Computed values

| Formula | Symmetry | System | Theory | Remark | Defect formation enthalpy ΔHf [eV] |
|---|---|---|---|---|---|
| Ca4Nb2O9 | P21/c | neutral Ca vacancy, site 4e at 0.38 0.02 0.07, Ca-rich | DFT-r2SCAN | - | 8.9 |
| MgSn₃ | I4/mmm, #139 | neutral vacancy on the tin sublattice (site 2 of 2), Mg-rich environment, 32 atoms per supercell | AM05 | doubtful: it includes the strain energy of another functional's geometry | 0.5 |